Be₃ONF (space group R3m); r²SCAN+rVV10; calculated smallest valence-to-conduction band separation at the same k-point: 6.28 eV